Computed values

crystal  space group  case  functional  result
Y₂CuAl  P4/mmm, No. 123  -  HSE06  mean density of states in a window of roughly ±0.2 eV centred on EF 0.484 states/eV per atom; ⟨vF⟩ 4.988 10⁵ m/s
Ca3PN3  P4/mmm  on the lattice of Ca3BN3  LDA  mean density of states in a window of roughly ±0.2 eV centred on EF 0.422 states/eV per atom